Calculated properties

1. CrO(PO4) (space group Cc): r2SCAN+U electron effective mass at 7° from [101] 11 mₑ, electron effective mass at 8° from [10−1] 31 mₑ, electron mass parallel to the b-axis 41 mₑ
2. Ca3Mn2W2O12 (space group P1): r2SCAN+U electron effective mass along the c axis 0.42 mₑ, electron effective mass along [1−10] 2.0 mₑ
3. Tl3La3HfS8 (space group R-3m): r2SCAN+rVV10 electron effective mass in the ab plane 0.51 mₑ, electron effective mass along the c axis 3.5 mₑ
4. ZnAl4O7 (space group C2/c): r²SCAN electron effective mass at 24° from c* 0.40 mₑ, electron mass parallel to the b-axis 0.43 mₑ, electron effective mass at 6° from [10−1] 0.44 mₑ
5. ordered PbZr0.5Ti0.5O3 (space group P4mm): r²SCAN electron effective mass in the ab plane 0.66 mₑ
6. BeZnSn2As4 (space group I-42m): r²SCAN electron effective mass in the ab plane 0.14 mₑ, electron effective mass along the c axis 0.15 mₑ
7. BaHoIO6 (space group P312): r²SCAN electron effective mass in the ab plane 0.60 mₑ, electron effective mass along the c axis 0.66 mₑ
8. Ag2Bi2SeS3 (space group Imm2): r²SCAN electron mass parallel to the b-axis 0.061 mₑ, me*[100] 0.42 mₑ, electron effective mass along the c axis 1.4 mₑ
9. AgAlBrCl3 (space group P1): r2SCAN+rVV10 electron effective mass at 9° from [1−10] 0.42 mₑ, electron effective mass at 13° from [111] 0.43 mₑ, electron effective mass at 9° from [11−1] 0.46 mₑ
10. K2AsH (space group Cmcm): r2SCAN+rVV10 electron effective mass along the c axis 0.26 mₑ, me*[100] 0.26 mₑ, electron mass parallel to the b-axis 0.46 mₑ
11. K2AuPO4 (space group P21/m): r²SCAN electron effective mass at 11° from [101] 0.67 mₑ, electron mass parallel to the b-axis 1.1 mₑ, electron effective mass at 22° from [10−1] 2.0 mₑ
12. ordered CsK0.5Li0.5Te (space group Ibam): r2SCAN+rVV10 me*[100] 0.25 mₑ, electron mass parallel to the b-axis 0.28 mₑ, electron effective mass along the c axis 0.32 mₑ
13. CrV2Cl6 (space group P-1): r2SCAN+U+rVV10 electron effective mass at 30° from [11−1] 8.1 mₑ, electron effective mass at 26° from [1−11] 21 mₑ
14. KRaSiO3(OH) (space group P21): r²SCAN electron effective mass along a direction 14° from [100] 0.43 mₑ, effective electron mass m*e (⊥ to that direction) 0.44 mₑ
15. TlMnScS3 (space group Cmcm): r²SCAN electron effective mass along the c axis 1.5 mₑ, me*[100] 1.9 mₑ, electron mass parallel to the b-axis 9.4 mₑ
16. FeScO2Cl2 (space group Pmm2): r2SCAN+U+rVV10 me*[100] 22 mₑ